Simulation summary

compound, symmetry, method, quasiparticle renormalization factor Z at the VBM, Z factor at the conduction band edge
RuMgO₄, P2/c, GW (G0W0 from r2SCAN), 0.65, 0.66